formula	space group	method	remark	result
Rb$_{2}$Pt$_{2}$RhS$_{4}$	Fmmm, orthorhombic	r2SCAN+rVV10	-	magnetic moment 0.00 μB per formula unit
CoCu$_{5}$Pd$_{3}$	Imm2, orthorhombic	r2SCAN-L	another spin order may be lower	total magnetization per formula unit 2.00 μB